| Crystal | Space group | Method | Volume of the conventional unit cell (12 atoms) [Å³] |
|---|---|---|---|
| Nb4Co3Ni3Al2 | Pm | PBEsol | 155.6 |